{"formula": "hexagonal Gd₃CuGeS₇", "sg": "P6₃", "xc": "r2SCAN", "rms displacement at 298 K (S, c) [Å]": 0.093, "rms displacement at 298 K (S, perpendicular to c) [Å]": 0.086}
{"formula": "orthorhombic lanthanum lutetium oxide", "xc": "r2SCAN", "rms displacement at 298 K (O, a) [Å]": 0.091, "rms displacement at 298 K (O, b) [Å]": 0.101, "rms displacement at 298 K (O, c) [Å]": 0.091}
{"formula": "hexagonal La₂O₂S (lanthanum oxysulphide)", "sg": "P6₃/mmc", "xc": "r2SCAN", "rms displacement at 298 K (La, c) [Å]": 0.069, "rms displacement at 298 K (La, perpendicular to c) [Å]": 0.071, "rms displacement at 298 K (O, c) [Å]": 0.083, "rms displacement at 298 K (O, perpendicular to c) [Å]": 0.087, "rms displacement at 298 K (S, c) [Å]": 0.081, "rms displacement at 298 K (S, perpendicular to c) [Å]": 0.087}
{"formula": "alpha-beryllium diiodide", "sg": "Ibam", "xc": "r2SCAN+rVV10", "rms displacement at 298 K (Be, a) [Å]": 0.180, "rms displacement at 298 K (Be, b) [Å]": 0.174, "rms displacement at 298 K (Be, c) [Å]": 0.142, "rms displacement at 298 K (I, a) [Å]": 0.182, "rms displacement at 298 K (I, b) [Å]": 0.178, "rms displacement at 298 K (I, c) [Å]": 0.153}